Calculated properties

| Compound | Symmetry | Method | Fröhlich α (electrons) | Polaron binding energy for electrons [meV] | Electron polaron effective mass [m_0] | Average longitudinal optical (LO) phonon energy [meV] |
|---|---|---|---|---|---|---|
| inverse spinel Mg₂SnO₄ | Imma | DFT (r2SCAN) | 1.41 | 114 | 0.43 | 79 |